{"formula": "MgAgCu", "sg": "P4/nmm", "xc": "r2SCAN+SOC", "ΔE_f [eV per atom]": -0.07}
{"formula": "TiTaCo4Ni2", "sg": "Pmm2", "case": "on the lattice of TiTaCo4Pt2", "xc": "DFT-r2SCAN", "remark": "doubtful", "D(E) averaged from about 0.2 eV below to about 0.2 eV above E_F [states/eV per atom]": 0.426, "spin polarization near the Fermi level [%]": -86.00, "maximum atom-resolved spin moment [μ_B]": 1.455, "local orbital moment on the most magnetic species [μ_B]": 0.053}
{"formula": "ZrMn2", "sg": "P63/mmc", "xc": "DFT-r2SCAN", "Mn–Mn nearest-neighbor distance [angstrom]": 2.56, "Zr–Mn nearest-neighbor distance [angstrom]": 3.03}
{"formula": "In2Al5P5Sb2", "sg": "R3m", "xc": "DFT-PBEsol", "V/N [Å³/atom]": 24.2}